Crystal & Symmetry & Method & Result \\
\hline
Ni6TiSi2Ge2 & No. 38 & MACE-MPA-0 (machine-learned potential) & unit cell volume (22 atoms) 275.3 Å³ \\
GaSc2In2N5 & R3m & PET-OMAD-S+D3(BJ) (machine-learned potential) & unit cell volume (hexagonal axes) 333.1 Å³; number of atoms in the cell 30 \\
chalcopyrite ZnSnSb2 & - & PBEsol & volume of the conventional unit cell 496.5 Å³; number of formula units Z 4 \\
LaTi2B2 & I4/mmm & r²SCAN & unit cell volume (Z = 2) 172.2 Å³ \\